Simulation summary

monoclinic Ta2SnO6 [#15], N substituting for O (N_{O}), 8f lattice site located at 0.22, 0.06, 0.35 by r2SCAN with HSE06 band edges (remark: further charges may be stable) => (0/-) level relative to the valence band maximum 0.58 eV, (0/-) level's depth below the conduction band minimum 2.46 eV
amorphous Zr33.33O66.67, Tl substituting for Zr (Tl_{Zr}), site average by r²SCAN (remark: the same calculation in HSE06 failed its lab check; a learned potential made the glass) => (0/-) level relative to the valence band maximum 0.46 eV, (-/2-) level relative to the valence band maximum 2.83 eV, (2-/3-) level relative to the valence band maximum 1.98 eV, (-/3-) level relative to the valence band maximum 2.40 eV